Ti<sub>2</sub>WP<sub>2</sub> (space group P4/mbm) by HSE06 → volume of the conventional unit cell (Z = 2) 138.5 Å³, volume per atom 13.85 Å³
Lu2ThS4 (space group P2/m) by r2SCAN → volume of the unit cell (7 atoms) 166.2 Å³
Ba<sub>5</sub>In<sub>4</sub>Te<sub>4</sub>S<sub>7</sub> (space group Imm2) by vdW-DF2 → unit cell volume (40 atoms) 1401 Å³
KZnGaP<sub>2</sub> (space group I-4m2) by r2SCAN → volume of the unit cell 220.1 Å³, number of formula units Z 2
HfTi<sub>3</sub>Si<sub>4</sub> (space group Pm) by LDA → unit cell volume 118.2 Å³, number of formula units Z 1, volume per atom 14.77 Å³
GeSi2 (space group C2/m) by GFN1-xTB (tight binding) → unit cell volume (Z = 4) 272.9 Å³, volume per atom 22.75 Å³
Nb<sub>2</sub>SnC MAX phase by rev-vdW-DF2 → volume of the conventional unit cell 126.8 Å³, number of formula units Z 2
AuMnSi (space group F-43m) by PBEsol → unit cell volume 206.9 Å³, number of formula units Z 4